Compound & Symmetry & System & Method & Remark & Result \\
\hline
silver copper aluminum oxide AgCuAl$_2$O$_4$ & P$\bar{6}$m2 & - & r2SCAN shifted to the HSE06 gap & - & theoretical onset above band gap 1.22 eV; onset of direct absorption at 10 per μm 4.22 eV; direct absorption at 589 nm 0.00 per μm; efficiency of an ideal solar cell 0.5 μm thick by direct absorption 0.7 % \\
ordered W$_{0.5}$Mo$_{0.5}$S$_2$ & Amm2 & Mo$_\text{i}$, in the growth that favours it most & r2SCAN+rVV10 with HSE06 band edges & - & formation energy with Fermi level at valence band top (charge -3) 9.15 eV \\
cesium lead beryllium selenide Cs$_2$PbBe$_2$Se$_4$ & C2/m & - & r2SCAN+rVV10 shifted to the HSE06 gap & - & refractive index at long wavelengths 2.43; electronic permittivity 5.92; refractive index at 589 nm 2.64; birefringence at long wavelengths 0.214; birefringence at 589 nm 0.341; onset of direct absorption at 1 per μm 2.39 eV \\
PtAl4Ge & - & (101) film, about 14 Å thick (on the ordered crystal's own axes), with Tl for the outermost Al & r2SCAN meta-GGA & - & density of states within about 0.2 eV of the Fermi level 0.203 states/eV per atom \\
CuPt-ordered In$_{0.5}$Ga$_{0.5}$P & - & - & r2SCAN meta-GGA & - & mean static permittivity 12.4; mean polar phonon 44 meV; mean phonon 28 meV \\
sodium gadolinium selenide NaGdSe$_2$ & R$\bar{3}$m & -2.4% biaxial strain in the (0001) plane, other dimensions held & PBEsol0 & - & largest spin moment on one atom 7.027 μB; energy relative to the unstrained cell 11.48 meV/atom; mean in-plane stress, positive in tension -3.162 GPa \\
TiNbCu$_4$ intermetallic & Immm & - & r2SCAN meta-GGA & - & plasma energy (a) 3.5 eV; plasma energy (b) 6.0 eV; plasma energy (c) 3.4 eV \\
Pm$\bar{3}$m LaAlO$_3$(110) contacted by Pm$\bar{3}$m Ti$_3$AlC(100) & - & - & r2SCAN+rVV10 with HSE06 band edges & this method failed a lab check: a barrier's change between two metals on one substrate & electron barrier 0.437 eV; hole barrier 4.43 eV \\